Compound; Symmetry; Method; Extinction coefficient κ of the film at a wavelength of 633 nm; Film refractive index at 633 nm
Mo4Bi7YO24; P1, #1; r2SCAN with the gap of HSE06, with independent particles; 0.00; 2.44